First-principles data

Compound & Space group & Method & Result \\
\hline
In$_5$Rh$_6$Zn & Cmmm & r²SCAN & per-atom electron population of the occupied Rh(4d) states 8.5; Rh 4d-band center vs. E$_F$ (occupied states) -2.55 eV; per-atom electron population of the occupied Zn(3d) states 10; Zn 3d-band center vs. E$_F$ (occupied states) -7.32 eV; per-atom electron population of the occupied In(5s) states 1.0; In 5s-band center vs. E$_F$ (occupied states) -7.03 eV \\
C10H16CdN2O4S4 & P-1 & r2SCAN and r2SCAN+rVV10 & ε(0) 4 \\